{"formula": "Ag-Au-Cu compound Ag4Au2Cu", "sg": "Immm, No. 71", "xc": "GGA-PBEsol", "average volume per atom [Å3/atom]": 16.0}
{"formula": "Hf-Ga compound Hf3Ga4", "sg": "Cmcm, No. 63", "xc": "r²SCAN", "average volume per atom [Å3/atom]": 17.9}
{"formula": "FrRbAg2Te2 (francium rubidium silver telluride)", "sg": "P-3m1, No. 164", "xc": "r2SCAN+SOC", "average volume per atom [Å3/atom]": 36.8}
{"formula": "orthorhombic zinc silicon nitride", "sg": "Pna21, No. 33", "xc": "r²SCAN", "average volume per atom [Å3/atom]": 10.3}